Calculated properties

Task: estimate the r²SCAN+U+rVV10 result for MnSeO4 in Cmcm.
Answer: maximum magnetic moment on an individual atom 4.20 μB, magnetization 0.00 T and E(lowest non-FM order) − E(FM) -12.3 meV per magnetic atom
Experiment gives MnSeO4 (Cmcm) an ordered moment of 4.76 μB (α, NiSO4 type, for Mn, 5 K, neutron diffraction).

Q: What does r2SCAN give for Ti2Pd3 on GaAs(110)?
A: The specific interface energy γi is 0.35 J/m².

Q: What does HSE06 + spin-orbit coupling give for electrons in KSnSb in P63mc?
A: The 600 K Seebeck coefficient when doped to 1e+18 carriers per cubic centimeter is -576 μV K⁻¹, the 600 K Seebeck coefficient when doped to 1e+19 carriers per cubic centimeter is -386 μV K⁻¹, the 600 K Seebeck coefficient when doped to 1e+20 carriers per cubic centimeter is -198 μV K⁻¹ and the 600 K Seebeck coefficient when doped to 1e+21 carriers per cubic centimeter is -65 μV K⁻¹.

Q: What does r2SCAN give for Cu2In in Fd-3m?
A: The V/N is 14.6 Å³/atom.

Task: estimate the r2SCAN result for ZnZr2Si in No. 11.
Answer: ρλ product along the least favorable axis 38.4 ×10⁻¹⁶ Ω m²

Q: What does r2SCAN give for Zn2GeSiAs4 in No. 82?
A: The frequency of the strongest IR mode is 384 cm^-1, the integrated intensity of the strongest infrared absorption band is 423 km/mol, the sum of infrared (IR) band intensities is 1304 km/mol and the frequency of the highest polar LO mode is 391 cm^-1.

Task: estimate the r2SCAN result for Pd2Y2Si in No. 15.
Answer: bulk modulus B 108 GPa

Q: What does HSE06+D3(BJ) give for a neutral Zr-on-Hf antisite in Hf2ZrTaS8 in C2/m (36-atom cell)?
A: The density of electronic states g(E) within roughly 0.4 eV on either side of the Fermi level is 0.272 states/eV per atom.

Task: estimate the r²SCAN + spin-orbit coupling result for Bi3AsSe3 in P21/m (remark: The undoped crystal's own electrons and holes change the coefficient by 10 μV/K or more up to 10¹⁹ per cm³ at 300 K, up to 10²⁰ at 600 K and up to 10²⁰ at 900 K, and the second set's often at heavier doping and lower temperature too. Those values, of which some even have their sign reversed, hang on the gap, and on giving electrons and holes the same relaxation time. r2SCAN usually makes a gap too narrow. HSE06 gives these bands a gap of 0.04 eV).
Answer: S_undoped(300 K) -10 μV K⁻¹, S_undoped(600 K) -36 μV K⁻¹ and S_undoped(900 K) -62 μV K⁻¹

Q: What does HSE06+D3 give for Mo3W8Te6S16 in No. 150?
A: The calculated bandgap is 1.21 eV.

Task: estimate the r2SCAN result for SnNiLu in No. 62.
Answer: ρλ product along the least favorable axis 24.5 ×10⁻¹⁶ Ω m²

Task: estimate the r²SCAN+rVV10 result for HfTi2SSe5 in P3m1.
Answer: calculated bandgap 0.00 eV